Crystal  Space group  Case  Functional  Result
CaRuPdSi2  I-4m2  -  r2SCAN meta-GGA  imaginary part of the dielectric constant due to interband transitions at 3 eV 9.2; imaginary part of the dielectric constant due to interband transitions at 5 eV 4.8
BaMn(CO3)2  R-3  -  r2SCAN+U  electron band mass 1.10 mₑ
monoclinic C12H8O4  C2/c  -  r2SCAN+rVV10  energy above the hull (EAH) 182 meV/atom; cohesive energy per atom 5.46 eV/atom; ρ_calc 1.65 g/cc
monoclinic Sc4 Se1 Te4(1 1 0) surface  C2/m  11.3 Å film  HSE06 hybrid DFT  DOS within ~0.2 eV of EF 0.384 states/eV per atom
tetragonal Cu2 Hg1 Sn1 Te4  I-42m  wavelength: 250, thickness: 10  DFT (PBEsol)  integrated solar absorptance A_sol of an optically flat surface 61 %; light transmittance τv of a layer of thickness 10 nm under daylight illumination 39 %; width of the spectral range with hyperbolic behavior 0.00 eV; reflectivity difference ΔR between polarisations at λ = 250 nm 6 points
tetragonal La2 O1  P4/mmm  -  r2SCAN+rVV10  area fraction of {001} facets in the Wulff shape 5 %
monoclinic Cr4 Cu1 O12  C2  -  r2SCAN+U  Cr–O nearest-neighbor distance 1.57 Å; Cu–O nearest-neighbor distance 1.98 Å
KCaWReO8  P2/c  -  r2SCAN meta-GGA  formation energy from the elements -2.44 eV/atom
triclinic Al2 Mg1 Se3 Te1  P1  -  r2SCAN+rVV10  hole effective mass along a direction 9° from [11−1] 0.68 mₑ; mh at 22° to the (001) plane normal 1.6 mₑ; hole effective mass along a direction 16° from [1−10] 6.2 mₑ
tetragonal In1 N1 Ti1 Y2  P4/mmm  on the lattice of Y2HfInN  HSE06 hybrid DFT  net spin moment 0.35 μ_B/atom
tetragonal Ir1 Pt9 Rh2  P4/mmm  -  r2SCAN meta-GGA  saturation magnetic polarisation Js 0.11 T; electron spin polarisation at εF 5 %
monoclinic N6 Ta3 Y1  P21/m  -  HSE06 hybrid DFT  calculated minimum vertical gap between the valence and conduction bands 0.97 eV; calculated band-gap energy (incl. SOC) 0.97 eV
La4As2N2Se  C2/m  -  r2SCAN+rVV10  small-sphere absorption in water over the 400–700 nm range 5.6 μm²/μm³; small-sphere absorption in water over the 700–1350 nm range 1.4 μm²/μm³
orthorhombic Ba1 Hg1 Se2  Amm2  +1% uniaxial strain along [100]  r2SCAN meta-GGA  frequency of the lowest Γ-point optical mode (negative values denote imaginary frequencies) 24.23 1/cm; relative permittivity εr (electronic contribution, averaged over directions) 6.726; isotropically averaged refractive index n(λ → ∞) 2.593
trigonal Cl1 H2 K3  P-3m1  -  r2SCAN+rVV10  in-plane (ab) electron effective mass 0.66 mₑ; electron effective mass along c 0.41 mₑ
tetragonal Ir1 Ni2 Sc1  P4/mmm  -  r2SCAN meta-GGA  Vzz(Sc) 1.90 ×10²¹ V/m²; EFG asymmetry parameter η at the Sc site 0.00; modulus of the scandium nuclear quadrupole coupling e²Qq/h 10.1 MHz; max. NQR freq. (Sc) 2.17 MHz; Vzz(Ni) -2.18 ×10²¹ V/m²; EFG asymmetry parameter η at the Ni site 0.97
La2Cu2Au3  Cmcm  -  r2SCAN meta-GGA  density of states at the Fermi energy 0.59 per eV per atom
tetragonal Gd1 Te6 Tl9  I4/m  -  HSE06 hybrid DFT  high-frequency dielectric constant 15.4; refractive index 3.92; Δn 0.082; normal-incidence reflectivity from ε∞ 0.352; clamped-ion polarisability 103 Å³ per formula unit
monoclinic As1 Bi1 Nb2 Ru2  Pm  -  r2SCAN meta-GGA  average volume of niobium atoms by Bader partitioning 15.4 Å³; average volume of ruthenium atoms by Bader partitioning 19.4 Å³; average volume of bismuth atoms by Bader partitioning 24.3 Å³; average volume of arsenic atoms by Bader partitioning 20.2 Å³
trigonal F9 Hg2 Rb3 Sr1  P-3m1  -  r2SCAN meta-GGA  energy above the hull (EAH) 36 meV/atom; cohesive energy per atom 3.51 eV/atom; ρ_calc 5.18 g/cc; formation energy per atom including spin-orbit coupling -2.641 eV/atom
monoclinic Al5 As5 In1 Sb1  Cm  neutral In_i, 36-atom cell, from the pure elements  r2SCAN meta-GGA  formation energy 3.27 eV
PKU-5 (Al4B6O15)  -  -  r2SCAN meta-GGA  stiffness coefficient c15 2.0 GPa
orthorhombic Ag1 Ca3 Ga2  Cmmm  -  r2SCAN meta-GGA  density of states at the Fermi energy 0.53 per eV per atom
CsClF2  R-3m  -  DFT (PBEsol)  electron band mass 1.42 mₑ